At the DFT (PBEsol) level, Ce2SO3 in #224 shows a conventional cell volume of 187.1 Å³ and a number of formula units Z of 2.
At the r2SCAN meta-GGA level, CsKH2 in #160 shows a unit cell volume (hexagonal axes) of 322.6 Å³, a number of formula units Z of 3 and a volume per atom of 26.88 Å³.